tetragonal Ta8W [I4/mmm, tetragonal] / PBEsol + SOC / superconducting gap 0.64 meV / gap spread 31 % / London penetration depth 37 nm / coherence length 100 nm / Sommerfeld coefficient with phonon enhancement 40 mJ/(K² mol of formula units) / states of both spins at Fermi level 1.10 per eV per atom
Ti7NbN8 [Fm-3m] / r2SCAN / superconducting gap 3.0 meV / gap spread 37 % / London penetration depth 40 nm / coherence length 23 nm / Sommerfeld coefficient with phonon enhancement 30 mJ/(K² mol of formula units) / states of both spins at Fermi level 0.40 per eV per atom
orthorhombic Nb5Ge [Cmmm, orthorhombic] / r2SCAN / superconducting gap 0.33 meV / gap spread 43 % / London penetration depth 66 nm / coherence length 150 nm / Sommerfeld coefficient with phonon enhancement 15 mJ/(K² mol of formula units) / states of both spins at Fermi level 0.68 per eV per atom
half-Heusler MgPtSb [F-43m] / r2SCAN / superconducting gap 0.032 meV / London penetration depth 37 nm / coherence length 4100 nm / Sommerfeld coefficient with phonon enhancement 4.0 mJ/(K² mol of formula units) / states of both spins at Fermi level 0.40 per eV per atom / plasma energy 6.3 eV
orthorhombic La3Pd4Si4 [Immm, orthorhombic] / r2SCAN / superconducting gap 0.64 meV / gap spread 48 % / London penetration depth 74 nm / coherence length 70 nm / Sommerfeld coefficient with phonon enhancement 32 mJ/(K² mol of formula units) / states of both spins at Fermi level 0.71 per eV per atom
cubic Zr3Cu2Zn [Fd-3m, cubic] / r2SCAN / superconducting gap 1.2 meV / gap spread 35 % / London penetration depth 120 nm / coherence length 18 nm / Sommerfeld coefficient with phonon enhancement 25 mJ/(K² mol of formula units) / states of both spins at Fermi level 0.87 per eV per atom
orthorhombic Sc3CuO [Cmcm, orthorhombic] / r2SCAN / superconducting gap 0.25 meV / gap spread 40 % / London penetration depth 100 nm / coherence length 110 nm / Sommerfeld coefficient with phonon enhancement 17 mJ/(K² mol of formula units) / states of both spins at Fermi level 0.95 per eV per atom
RhTe [P63/mmc] / PBEsol + SOC / superconducting gap 0.39 meV / gap spread 78 % / London penetration depth 46 nm / coherence length 200 nm / Sommerfeld coefficient with phonon enhancement 4.7 mJ/(K² mol of formula units) / states of both spins at Fermi level 0.60 per eV per atom
Y2Au3GaAl4 [P-4m2] / PBEsol + SOC / superconducting gap 0.045 meV / London penetration depth 50 nm / coherence length 2200 nm / Sommerfeld coefficient with phonon enhancement 13 mJ/(K² mol of formula units) / states of both spins at Fermi level 0.37 per eV per atom / plasma energy 4.7 eV
cubic HfSn [P213, cubic] / PBEsol + SOC / superconducting gap 0.95 meV / gap spread 22 % / London penetration depth 93 nm / coherence length 31 nm / Sommerfeld coefficient with phonon enhancement 9.3 mJ/(K² mol of formula units) / states of both spins at Fermi level 0.93 per eV per atom
ThNi2B2C [I4/mmm] / r2SCAN / superconducting gap 1.2 meV / gap spread 110 % / London penetration depth 50 nm / coherence length 48 nm / Sommerfeld coefficient with phonon enhancement 13 mJ/(K² mol of formula units) / states of both spins at Fermi level 0.54 per eV per atom
tetragonal SrPd4P2 [P42/mnm, tetragonal] / r2SCAN / superconducting gap 0.072 meV / London penetration depth 66 nm / coherence length 880 nm / Sommerfeld coefficient with phonon enhancement 10 mJ/(K² mol of formula units) / states of both spins at Fermi level 0.43 per eV per atom / plasma energy 3.6 eV
rhombohedral Bi2InSe4 [R-3m, rhombohedral] / PBEsol + SOC / superconducting gap 3.6 meV / gap spread 20 % / London penetration depth 110 nm / coherence length 6.2 nm / Sommerfeld coefficient with phonon enhancement 47 mJ/(K² mol of formula units) / states of both spins at Fermi level 0.80 per eV per atom
hexagonal Y3Mg3Pt2Cu [P-62m, hexagonal] / r2SCAN / superconducting gap 0.069 meV / London penetration depth 62 nm / coherence length 860 nm / Sommerfeld coefficient with phonon enhancement 22 mJ/(K² mol of formula units) / states of both spins at Fermi level 0.72 per eV per atom / plasma energy 3.8 eV
orthorhombic V3CP [Cmcm, orthorhombic] / r2SCAN / superconducting gap 1.1 meV / gap spread 59 % / London penetration depth 69 nm / coherence length 32 nm / Sommerfeld coefficient with phonon enhancement 15 mJ/(K² mol of formula units) / states of both spins at Fermi level 0.77 per eV per atom